Formula & Symmetry & Case & Method & Remark & Result \\
\hline
Mg2ZnN2 & #12 & - & r²SCAN+rVV10 & doubtful & hole eff. mass (directional harmonic avg.) 0.556 m_e \\
NaB2NbO6 & #148 & - & AM05 & doubtful & hole eff. mass (directional harmonic avg.) 1.875 m_e \\
CsKLi4LaAcAs4 & #8 & - & LDA & - & hole eff. mass (directional harmonic avg.) 0.349 m_e \\
FrPb2F5 & I4/mmm & - & MS0 & - & hole eff. mass (directional harmonic avg.) 0.740 m_e \\
Zr4SnS10 & #12 & - & SCAN+rVV10 & - & hole eff. mass (directional harmonic avg.) 0.850 m_e \\
SnGeSi2O8 & #71 & - & PBEsol & - & hole eff. mass (directional harmonic avg.) 1.311 m_e; VRH shear modulus G 140.1 GPa; E_Hill 353.7 GPa; isotropic Poisson ratio (VRH) 0.262; longitudinal sound speed in the polycrystalline material 8.823 km s⁻¹ \\
Li2CaOTe & #123 & - & r²SCAN+D4 & - & hole eff. mass (directional harmonic avg.) 0.624 m_e \\
HgSiPH & P3m1 & - & MN15-L & - & hole eff. mass (directional harmonic avg.) 0.450 m_e \\
Ba2LuBiO6 & #12 & - & BEEF-vdW & doubtful & hole eff. mass (directional harmonic avg.) 1.263 m_e \\
C2As2F12N2Te4 & #14 & external pressure of 4 GPa & rev-vdW-DF2 & doubtful & hole eff. mass (directional harmonic avg.) 1.935 m_e \\
CsRbPb2Br6 & #123 & - & PBEsol & - & hole eff. mass (directional harmonic avg.) 0.135 m_e \\
GeSi13 & #8 & - & LDA & - & hole eff. mass (directional harmonic avg.) 0.216 m_e \\
wurtz-stannite Cu2ZnSiS4 & - & under uniaxial strain of +1.5% in the [010] direction & r2SCAN & - & hole eff. mass (directional harmonic avg.) 0.850 m_e; E_strained − E_unstrained 1.165 meV/atom; uniaxial tensile stress (negative in compression) 1.460 GPa \\
BeCdGeSO3 & #1 & - & r²SCAN+D3(BJ) & doubtful & hole eff. mass (directional harmonic avg.) 2.001 m_e \\
Sr2ZnO2I2 & #139 & - & r²SCAN+D4 & - & hole eff. mass (directional harmonic avg.) 0.743 m_e \\
VNbO5 & #129 & +1.5% [100] uniaxial strain, lateral dimensions fixed & optB88-vdW & - & hole eff. mass (directional harmonic avg.) 2.284 m_e; E_strained − E_unstrained 1.808 meV/atom; uniaxial tensile stress (negative in compression) 2.908 GPa \\
ordered AlSe0.5S0.5 & #11 & - & MS-PBEl & - & hole eff. mass (directional harmonic avg.) 0.663 m_e \\
NaZnTeH & R-3m & - & r2SCAN & - & hole eff. mass (directional harmonic avg.) 1.042 m_e \\
B2S2O9 & C2 & at 3 GPa & MS1 & - & hole eff. mass (directional harmonic avg.) 2.461 m_e \\
BaSr2CaSb2O & I4mm & - & PBEsol & - & hole eff. mass (directional harmonic avg.) 0.235 m_e \\
Rb2TaNbO6 & #44 & +1.12% [010]/[100] shear strain & r2SCAN & doubtful & hole eff. mass (directional harmonic avg.) 1.656 m_e \\
Zr2N2O & #139 & - & TASK & doubtful & hole eff. mass (directional harmonic avg.) 0.731 m_e \\
KNa3H2O2Cl2 & #6 & - & PBEsol & doubtful & hole eff. mass (directional harmonic avg.) 3.711 m_e \\
RbPbBr3 & #167 & - & PBEsol & - & hole eff. mass (directional harmonic avg.) 0.244 m_e \\